Fm-3m NaI(100) on Fd-3m Si(100), fit 4 was studied in r2SCAN+rVV10, where its shortest nearest-neighbour distance across the interface equals 2.79 Å and its dipole potential step across the interface equals -1.33 eV.
Within r2SCAN+rVV10, tetragonal YSi$_2$(103)/orthorhombic Sr$_2$Si(010) is found to have a shortest nearest-neighbour distance across the interface of 2.35 Å and a dipole potential step across the interface of 2.02 eV.
Pm-3m ScPt(111) on P63/mmc MoTe2(0001) was studied in r2SCAN+rVV10, where its shortest nearest-neighbour distance across the interface equals 2.60 Å and its dipole potential step across the interface equals 0.00804 eV.
cubic TbHg(110)/cubic AlP(110) was studied in r2SCAN+rVV10, where its shortest nearest-neighbour distance across the interface equals 2.88 Å and its dipole potential step across the interface equals -0.94 eV.
Within r2SCAN+rVV10, body-centered cubic Nb(110)/tetragonal ZnGa$_2$Se$_4$(100) is found to have a shortest nearest-neighbour distance across the interface of 2.55 Å and a dipole potential step across the interface of -0.939 eV.
Pm-3m SmRh(110) on F-43m ZnTe(110) was studied in r2SCAN+rVV10, where its shortest nearest-neighbour distance across the interface equals 2.44 Å and its dipole potential step across the interface equals -0.72 eV.
Fm-3m Ag(111) on I41/a BaAu2O4(110) was studied in r2SCAN+rVV10, where its shortest nearest-neighbour distance across the interface equals 2.15 Å and its dipole potential step across the interface equals -0.886 eV.
tetragonal ZnSiAs$_2$(100)/cubic CuBr(100), coincidence cell 2 was studied in r2SCAN+rVV10, where its smallest atom-to-atom distance between the two slabs equals 2.28 Å.
Within r2SCAN+rVV10, body-centered cubic W(110)/cubic ScPtSb(110) is found to have a shortest nearest-neighbour distance across the interface of 2.68 Å and a dipole potential step across the interface of 1.12 eV.
Within r2SCAN+rVV10, orthorhombic Cu$_3$Ge(001)/rhombohedral KNdS$_2$(0001) is found to have a shortest nearest-neighbour distance across the interface of 3.32 Å and a dipole potential step across the interface of 2.25 eV.
I4/mmm TiAl3(101) on Fm-3m Rb2SnCl6(111) was studied in r2SCAN+rVV10, where its shortest nearest-neighbour distance across the interface equals 2.30 Å and its dipole potential step across the interface equals 0.83 eV.
Within r2SCAN+rVV10, hexagonal WN(0001)/tetragonal NbP(001) is found to have a shortest nearest-neighbour distance across the interface of 2.68 Å and a contact potential difference (CPD) of 1.14 eV.
rhombohedral Ni$_3$Se$_2$(11$\bar{2}$0)/orthorhombic BaPdS$_2$(110) was studied in r2SCAN+rVV10, where its shortest nearest-neighbour distance across the interface equals 2.14 Å and its dipole potential step across the interface equals 1.22 eV.
cuprite Cu$_2$O(110)/cubic Cs$_2$SnCl$_6$(110) was studied in r2SCAN+rVV10, where its shortest nearest-neighbour distance across the interface equals 2.10 Å.
hexagonal NbSi$_2$(10$\bar{1}$1)/orthorhombic ZnSiN$_2$(010) was studied in r2SCAN+rVV10, where its shortest nearest-neighbour distance across the interface equals 1.77 Å and its dipole potential step across the interface equals -0.17 eV.
Within r2SCAN+rVV10, full-Heusler Co$_2$MnSn(110)/cubic AlAs(110) is found to have a shortest nearest-neighbour distance across the interface of 2.34 Å and a dipole potential step across the interface of 0.34 eV.
Within r2SCAN+rVV10, cubic C(110)/tetragonal InGaAs$_2$(100) [zincblende (110)] is found to have a shortest nearest-neighbour distance across the interface of 2.00 Å.
Within r2SCAN+rVV10, Fm-3m NbC(100) on P-1 HfZrO4(001) [baddeleyite (001)] is found to have a shortest nearest-neighbour distance across the interface of 2.08 Å and a dipole potential step across the interface of -0.42 eV.
Fm-3m LaMg3(110) on R3c BiAlO3(11-20) was studied in r2SCAN+rVV10, where its shortest nearest-neighbour distance across the interface equals 2.04 Å.
Within r2SCAN+rVV10, tetragonal NbAs(001)/face-centered cubic Pt(111) is found to have a shortest nearest-neighbour distance across the interface of 2.58 Å.
Within r2SCAN+rVV10, P6/mmm LaCu2(10-11) on Cmcm InPO4(011) is found to have a shortest nearest-neighbour distance across the interface of 2.26 Å and a dipole potential step across the interface of -2.49 eV.
MgCu2-type YNi$_2$(110)/zircon-type CaCrO$_4$(101) was studied in r2SCAN+rVV10, where its shortest nearest-neighbour distance across the interface equals 1.89 Å and its dipole potential step across the interface equals -0.18 eV.
Within r2SCAN+rVV10, hexagonal C(0001)/rhombohedral CrCl$_3$(0001) is found to have a shortest nearest-neighbour distance across the interface of 3.27 Å and a dipole potential step across the interface of -1.02 eV.
Within r2SCAN+rVV10, cubic In$_2$O$_3$(100)/orthorhombic GeAsSe(001) is found to have a shortest nearest-neighbour distance across the interface of 1.80 Å.
cubic Ni$_3$Ge(100)/cubic CsPbF$_3$(100), coincidence cell 2 was studied in r2SCAN+rVV10, where its shortest nearest-neighbour distance across the interface equals 2.16 Å and its dipole potential step across the interface equals 1.48 eV.
Within r2SCAN+rVV10, body-centered cubic Nb(110)/rhombohedral ZnSnO$_3$(11$\bar{2}$0) is found to have a shortest nearest-neighbour distance across the interface of 2.06 Å and a dipole potential step across the interface of -0.66 eV.
hexagonal Zr$_5$Si$_3$(10$\bar{1}$1)/rhombohedral RbHoSe$_2$(10$\bar{1}$4) was studied in r2SCAN+rVV10, where its shortest nearest-neighbour distance across the interface equals 2.67 Å and its dipole potential step across the interface equals 0.72 eV.
Within r2SCAN+rVV10, P-6m2 TaN(10-11) on Pnma GeS(100) is found to have a shortest nearest-neighbour distance across the interface of 2.41 Å and a dipole potential step across the interface of 0.54 eV.
Within r2SCAN+rVV10, orthorhombic Ni$_2$Si(101)/rhombohedral RbPrSe$_2$(0001) is found to have a shortest nearest-neighbour distance across the interface of 3.29 Å and a dipole potential step across the interface of 2.68 eV.
trigonal SiO$_2$(10$\bar{1}$0)/α-SrTa$_2$O$_6$(100) was studied in r2SCAN+rVV10, where its shortest nearest-neighbour distance across the interface equals 1.62 Å.
I4/m Zr5Te4(110) on I41/amd TiO2(112) was studied in r2SCAN+rVV10, where its shortest nearest-neighbour distance across the interface equals 1.99 Å and its dipole potential step across the interface equals -1.77 eV.
Within r2SCAN+rVV10, trigonal ZrTe$_2$(0001)/hexagonal GaN(10$\bar{1}$0) is found to have a shortest nearest-neighbour distance across the interface of 2.85 Å and a dipole potential step across the interface of -0.168 eV.